Computed values

[r2SCAN] Ge4 Ni4 Sc5 Si2 (Immm): reflectivity for light of wavelength 450 nm = 48 %, reflectivity for light of wavelength 550 nm = 50 %, reflectivity for light of wavelength 633 nm = 51 %, reflectivity for light of wavelength 650 nm = 50 %
[r2SCAN+U] Co1 O6 Pd1 Rh2 (Cmmm): reflectivity for light of wavelength 450 nm = 34 %, reflectivity for light of wavelength 550 nm = 30 %, reflectivity for light of wavelength 633 nm = 24 %, reflectivity for light of wavelength 650 nm = 24 %